orthorhombic ZnSO4 (space group Cmcm, #63); DFT-HSE06; κph(300 K) along a from HSE06 Boltzmann transport calculations 2.19 W m⁻¹ K⁻¹; κL along b at 300 K (BTE, HSE06) 1.80 W m⁻¹ K⁻¹; lattice thermal conductivity along the c axis at 300 K (BTE, HSE06) 1.57 W m⁻¹ K⁻¹; thermal-conductivity-weighted median phonon mean free path at 300 K from HSE06 BTE calculations 3.9 nm; mean phonon thermal conductivity κph at 300 K for isotopically pure material (Boltzmann transport, HSE06) 1.87 W m⁻¹ K⁻¹; relative weight of the four-phonon channel in the scattering of phonons that carry heat, from HSE06-based Boltzmann transport at 300 K 21.1 %
tetragonal MgHgCd2Se4 (space group I-42m, #121); DFT-HSE06; κph(300 K) along a from HSE06 Boltzmann transport calculations 2.52 W m⁻¹ K⁻¹; κL along b at 300 K (BTE, HSE06) 2.52 W m⁻¹ K⁻¹; lattice thermal conductivity along the c axis at 300 K (BTE, HSE06) 2.40 W m⁻¹ K⁻¹; thermal-conductivity-weighted median phonon mean free path at 300 K from HSE06 BTE calculations 136.4 nm; mean phonon thermal conductivity κph at 300 K for isotopically pure material (Boltzmann transport, HSE06) 2.50 W m⁻¹ K⁻¹; relative weight of the four-phonon channel in the scattering of phonons that carry heat, from HSE06-based Boltzmann transport at 300 K 25.1 %
trigonal GaSiO3 (space group P-31m, #162); DFT-HSE06; κph(300 K) along a from HSE06 Boltzmann transport calculations 50.95 W m⁻¹ K⁻¹; κL along b at 300 K (BTE, HSE06) 50.95 W m⁻¹ K⁻¹; lattice thermal conductivity along the c axis at 300 K (BTE, HSE06) 30.97 W m⁻¹ K⁻¹; thermal-conductivity-weighted median phonon mean free path at 300 K from HSE06 BTE calculations 312.4 nm; mean phonon thermal conductivity κph at 300 K for isotopically pure material (Boltzmann transport, HSE06) 44.89 W m⁻¹ K⁻¹; relative weight of the four-phonon channel in the scattering of phonons that carry heat, from HSE06-based Boltzmann transport at 300 K 2.0 %